{"compound": "cubic Ca3PCl3", "method": "r2SCAN", "compression modulus [GPa]": 44}
{"compound": "As2S2Se", "space_group": "No. 160", "method": "MACE-MPA-0+D3(BJ) (machine-learned potential)", "compression modulus [GPa]": 36}
{"compound": "RuTi4Al5", "space_group": "No. 123", "method": "r2SCAN", "compression modulus [GPa]": 129}
{"compound": "WNi3", "space_group": "No. 139", "method": "r2SCAN", "compression modulus [GPa]": 274}
{"compound": "Zr3RhGa5", "space_group": "No. 189", "method": "PBEsol", "compression modulus [GPa]": 139}
{"compound": "NiPS4", "space_group": "No. 12", "method": "r2SCAN+rVV10", "compression modulus [GPa]": 48}
{"compound": "In3Al4P7", "space_group": "R3m", "method": "PET-OMat-S (machine-learned potential)", "compression modulus [GPa]": 71}
{"compound": "MgTiAuZn", "space_group": "No. 216", "method": "PBEsol+SOC", "compression modulus [GPa]": 114}
{"compound": "Ba2Cu3O5", "space_group": "Cmmm", "method": "r2SCAN", "compression modulus [GPa]": 105}
{"compound": "ZrIrPdGa", "space_group": "I-4m2", "method": "r2SCAN", "compression modulus [GPa]": 194}
{"compound": "Hf2Co", "space_group": "No. 140", "method": "MACE-MPA-0 (machine-learned potential)", "compression modulus [GPa]": 130}
{"compound": "Ta2WNbP4", "space_group": "P-6m2", "method": "SevenNet-l3i5 (machine-learned potential)", "compression modulus [GPa]": 226}
{"compound": "NbNi6Te2", "space_group": "No. 119", "method": "r2SCAN", "compression modulus [GPa]": 130}
{"compound": "Mg3CdO4", "space_group": "C2/m", "method": "MACE-MPA-0 (machine-learned potential)", "compression modulus [GPa]": 138}
{"compound": "Zr2CuP", "space_group": "No. 38", "method": "PET-OMat-S (machine-learned potential)", "compression modulus [GPa]": 139}
{"compound": "BaEr2ZnO5", "space_group": "No. 62", "method": "r2SCAN", "compression modulus [GPa]": 146}